{"formula": "orthorhombic BiSI", "sg": "Pnma, #62", "xc": "PBE", "unit cell volume [Å³]": 421.0, "number of formula units Z": 4}
{"formula": "A15 PbV3", "xc": "PBE", "volume of the unit cell (8 atoms) [Å³]": 126.5, "volume per atom [Å³]": 15.82}
{"formula": "monoclinic Ti2ZrSc3N6", "sg": "C2/m, #12", "xc": "r2SCAN", "volume of the unit cell (24 atoms) [Å³]": 259.2}
{"formula": "tetragonal Hf2Si", "sg": "I4/mcm, #140", "xc": "r2SCAN", "conventional cell volume [Å³]": 221.5, "number of formula units Z": 4}
{"formula": "orthorhombic PbSi6C3Ge4", "sg": "Imm2, #44", "xc": "r2SCAN", "conventional cell volume [Å³]": 499.7, "number of formula units Z": 2}
{"formula": "Fe2Al3Ti5N10", "sg": "P3m1", "xc": "r2SCAN", "unit cell volume [Å³]": 400.8, "number of atoms in the cell": 40}
{"formula": "KHf2Se6", "sg": "Immm", "xc": "r2SCAN", "unit-cell volume [Å³]": 443.9, "number of atoms in the cell": 18}
{"formula": "rhombohedral HfMgO3", "sg": "R-3, #148", "xc": "HSE06", "volume of the conventional unit cell (hexagonal axes, 30 atoms) [Å³]": 344.7}
{"formula": "cubic CaSi2", "sg": "P4132, #213", "xc": "PBEsol", "unit cell volume [Å³]": 252.6, "number of formula units Z": 4}
{"formula": "trigonal Hg3MgSO3", "sg": "P3m1, #156", "xc": "MACE-MPA-0 (machine-learned potential)", "unit cell volume [Å³]": 155.6, "number of atoms in the cell": 8}
{"formula": "rhombohedral In2RaBr6", "sg": "R3, #146", "xc": "PET-MAD-S 1.6+D3(BJ) (machine-learned potential)", "volume of the unit cell (hexagonal axes, Z = 3) [Å³]": 1034, "volume per atom [Å³]": 38.30}
{"formula": "monoclinic Mo3CuCsO10", "sg": "P21/m, #11", "xc": "r2SCAN+U", "conventional cell volume [Å³]": 440.7, "number of formula units Z": 2}